Computed values

According to PBEsol+DMFT, TaNi7 [Fm-3m, cubic] has a Sommerfeld parameter γ of 46.760 mJ/(mol K²). According to r2SCAN, AuGaS2 [Cc, monoclinic] has an entropy of lattice vibrations at 50 K of 23.6 J/(mol K), an entropy of lattice vibrations at 100 K of 54.0 J/(mol K), an entropy of lattice vibrations at 200 K of 101.6 J/(mol K), an entropy of lattice vibrations at 298 K of 136.0 J/(mol K), an entropy of lattice vibrations at 600 K of 202.4 J/(mol K) and an entropy of lattice vibrations at 1000 K of 252.4 J/(mol K).